Simulation summary

| formula | space group | theory | maximum local moment m$_{max}$ [μB] | spontaneous magnetization [T] | energetic preference for ferromagnetism over the lowest-lying alternative ordering [meV per magnetic atom] |
|---|---|---|---|---|---|
| RbOsO4 | I41/a | DFT (r2SCAN) | 0.30 | 0.00 | -8 |
| monoclinic CoBaSe$_2$ | C2/c | r2SCAN+rVV10 | 2.16 | 0.00 | -125 |